DFT results

Crystal & Space group & Theory & Result & experimental value \\
\hline
Sr3Pt3Zn8 & Immm & r2SCAN & energy above the hull (EAH) 78 meV atom⁻¹; atomisation energy per atom 2.93 eV per atom; DOS at the Fermi level 0.41 per eV per atom; bare Sommerfeld coefficient 13.6 mJ/(mol K²); ρ$_{calc}$ 7.90 g/cc; SOC-corrected formation energy -0.473 eV per atom & - \\
Ca3 Ge7 Ru2 & Cmmm & r2SCAN & energy above the hull (EAH) 103 meV atom⁻¹; atomisation energy per atom 4.26 eV per atom; DOS at the Fermi level 0.40 per eV per atom; bare Sommerfeld coefficient 11.2 mJ/(mol K²); ρ$_{calc}$ 5.76 g/cc & - \\
SrO2 & I4/mmm & PET-MAD, harmonic, at constant volume, on a structure that the potential relaxed and DFT didn't & harmonic phonon heat capacity at 298 K calculated with a machine-learned potential 63.9 J/(mol K) & heat capacity 69 J/(mol K) (298 K) \\
Ag3 In5 La2 & Cmc2$_{1}$ & r2SCAN & energy above the hull (EAH) 9 meV atom⁻¹; atomisation energy per atom 3.29 eV per atom; DOS at the Fermi level 0.41 per eV per atom; bare Sommerfeld coefficient 9.6 mJ/(mol K²); ρ$_{calc}$ 7.99 g/cc & - \\